First-principles data

According to HSE, interstitial H in Cs3Al2Sb3 [P21/m] has a transition level above valence band (+1/-1) of 0.78 eV and a transition level below conduction band (+1/-1) of 0.48 eV.
At the r2SCAN with HSE06 band edges level, Dy on Zn's site in ZnRhF5 [C2/c] (remark: further charges may be stable; 4f levels left out) shows a transition level above valence band (+1/0) of 2.04 eV and a transition level below conduction band (+1/0) of 1.19 eV.
According to r²SCAN, the complex formed by substitutional phosphorus and the carbon self-interstitial in diamond (carbon) (remark: P_C–C_i(+1) is lower with its parts further apart) has a transition level above valence band (+2/+1) of -0.42 eV.
At the HSE level, the copper self-interstitial in cubic Cu3Tb3Sb4 [I-43d, cubic] (remark: 4f levels left out) shows a transition level above valence band (+1/0) of 0.58 eV and a transition level below conduction band (+1/0) of 0.00 eV.
According to HSE, Mg on Ga's site in CaGa2S4 [Fddd] (site 32h at 0.09 0.3 0.25) (remark: further charges may be stable) has a transition level above valence band (0/-1) of 0.36 eV and a transition level below conduction band (0/-1) of 3.59 eV.
At the r2SCAN with HSE06 band edges level, a vacant potassium site in rhombohedral AlLiK2H6 [R-3m, rhombohedral] (Wyckoff 6c, x = 0, y = 0, z = 0.29) (remark: further charges may be stable) shows a transition level above valence band (0/-1) of 0.61 eV and a transition level below conduction band (0/-1) of 3.08 eV.
According to r2SCAN with HSE06 band edges, Mg on Al's site in InAlP2 [P-4m2] has a transition level above valence band (0/-1) of 0.07 eV and a transition level below conduction band (0/-1) of 2.20 eV.
According to r²SCAN, N vacancy in amorphous Hf2Si2O5N2 (mean over sites) (remark: the same calculation in HSE06 failed its lab check in oxides; a learned potential made the glass) has a transition level above valence band (+2/+1) of 1.30 eV.
At the HSE level, Dy on Ba's site in Ba2Mg(BO3)2 [R-3m] (remark: 4f levels left out) shows a transition level above valence band (+1/0) of 4.53 eV, a transition level below conduction band (+1/0) of 2.08 eV, a transition level above valence band (0/-1) of 5.40 eV, a transition level below conduction band (0/-1) of 1.21 eV, a transition level above valence band (-1/-2) of 6.30 eV and a transition level below conduction band (-1/-2) of 0.31 eV.
At the HSE level, carbon substituting for oxygen in orthorhombic barium disilicate [Pnma, orthorhombic] (Wyckoff 4c, x = 0.34, y = 0.25, z = 0.04) shows a transition level above valence band (-1/-2) of 5.03 eV and a transition level below conduction band (-1/-2) of 1.58 eV.
According to DD-RSH-CAM, nitrogen substituting for oxygen in tetragonal Be2Na4K2O5 [P42/mnm, tetragonal] (on the 8j site with fractional coordinates 0.23, 0.23, 0.36) has a transition level above valence band (+1/0) of 1.77 eV, a transition level below conduction band (+1/0) of 4.86 eV, a transition level above valence band (0/-1) of 5.26 eV and a transition level below conduction band (0/-1) of 1.36 eV.
At the r²SCAN level, the complex formed by sulfur substituting for oxygen and a lithium interstitial defect in low quartz (silicon(IV) oxide) (remark: S_O–Li_i(+1) is lower with its parts further apart; the host may rearrange around S_O–Li_i(-1)) shows a transition level above valence band (+1/-1) of 5.28 eV.
At the r2SCAN+rVV10 with HSE06 band edges level, a vacant antimony site in chalcopyrite zinc tin antimonide shows a transition level above valence band (0/-1) of 0.02 eV and a transition level below conduction band (0/-1) of 0.56 eV.
At the r2SCAN with HSE06 band edges level, Ni on Li's site in LiNb3O8 [Cmcm] (remark: further charges may be stable) shows a transition level above valence band (+3/+2) of 0.67 eV, a transition level below conduction band (+3/+2) of 3.48 eV, a transition level above valence band (+2/+1) of 1.26 eV, a transition level below conduction band (+2/+1) of 2.89 eV, a transition level above valence band (+1/0) of 3.32 eV and a transition level below conduction band (+1/0) of 0.83 eV.
According to r2SCAN+rVV10 with HSE06 band edges, a vacant strontium site in orthorhombic MgSr2Sb2 [Cmc21, orthorhombic] (position 4a, x/a = 0, y/b = 0.03, z/c = 0) has a transition level above valence band (0/-1) of 0.05 eV, a transition level below conduction band (0/-1) of 1.32 eV, a transition level above valence band (-1/-2) of 0.18 eV and a transition level below conduction band (-1/-2) of 1.18 eV.
At the HSE level, S on O's site next to Y on Hf's site in monoclinic HfO2 [P21/c] (remark: the host may rearrange around S_O–Y_Hf(+5); S_O–Y_Hf(+5) may not be converged; a level of S_O–Y_Hf may be missing) shows a transition level above valence band (+5/+3) of 1.30 eV and a transition level below conduction band (+5/+3) of 4.39 eV.
At the r2SCAN with HSE06 band edges level, zirconium substituting for bismuth in tetragonal BiAgF4 [P4/mmm, tetragonal] (remark: further charges may be stable) shows a transition level above valence band (+1/0) of 3.80 eV and a transition level below conduction band (+1/0) of 0.01 eV.
At the PBE0 level, the complex formed by silicon substituting for zirconium and a fluorine interstitial defect in monoclinic zirconium(IV) oxide (remark: Si_Zr–F_i(+1) can rearrange into a lower defect; the host may rearrange around Si_Zr–F_i(0); Si_Zr–F_i can rearrange into a lower defect; the host may rearrange around Si_Zr–F_i(+1)) shows a transition level above valence band (+1/0) of 0.83 eV.
At the r2SCAN with HSE06 band edges level, fluorine substituting for oxygen in tetragonal scheelite bismuth vanadium tetraoxide (remark: further charges may be stable) shows a transition level above valence band (+1/0) of 2.19 eV and a transition level below conduction band (+1/0) of 1.09 eV.
According to HSE, interstitial H in Ca5Sn2As6 [Pbam] (remark: further charges may be stable) has a transition level above valence band (+1/-1) of 0.79 eV and a transition level below conduction band (+1/-1) of 0.01 eV.
At the r2SCAN with HSE06 band edges level, fluorine substituting for oxygen in tetragonal Cu2BiLaO2Se2 [P4mm, tetragonal] shows a transition level above valence band (+1/0) of 1.01 eV and a transition level below conduction band (+1/0) of 0.00 eV.
According to r2SCAN+rVV10 with HSE06 band edges, magnesium substituting for indium in chalcopyrite copper indium ditelluride has a transition level above valence band (0/-1) of 0.04 eV and a transition level below conduction band (0/-1) of 0.98 eV.
According to HSE, copper substituting for gallium in β-gallium sesquioxide [C2/m, monoclinic] (crystallographic site 4i, (x, y, z) = (0.34, 0, 0.19)) (remark: further charges may be stable) has a transition level above valence band (0/-1) of 2.05 eV and a transition level below conduction band (0/-1) of 2.16 eV.
At the r2SCAN with HSE06 band edges level, Mg on Ga's site in Y3Ga5O12 [Ia-3d] (site 16a at 0 0 0) (remark: further charges may be stable) shows a transition level above valence band (0/-1) of 1.12 eV and a transition level below conduction band (0/-1) of 4.23 eV.